[experimental] Fe (rough value): Sommerfeld coefficient = 5.02 mJ/(mol K²)
[experimental] Au: Sommerfeld coefficient = 0.7 mJ/(mol K²)
[experimental] YbRh2Si2 (zero field, low-temperature limit): Sommerfeld coefficient = 1700 mJ/(mol K²)
[experimental] MgB2 (normal state, from fields up to 16 T): Sommerfeld coefficient = 2.7 mJ/(mol K²)
[experimental] Ce2Rh3Ge5 (low-temperature value, ambient pressure): Sommerfeld coefficient = 440 mJ/(mol K²)
[experimental] Nb0.075Ir0.925: Sommerfeld coefficient = 2.72 mJ/(mol K²)
[experimental] Rb: Sommerfeld coefficient = 2.4 mJ/(mol K²)
[experimental] Mo6S8 (Chevrel): Sommerfeld coefficient = 28 mJ/(mol K²)